Calculated properties

Q: What does r2SCAN meta-GGA give for La₂PbS₄ (I4̄2d, No. 122)?
A: The density is 5.95 g/cc, the energy relative to the most stable decomposition products is 14 meV per atom and the cohesion energy is 5.19 eV per atom.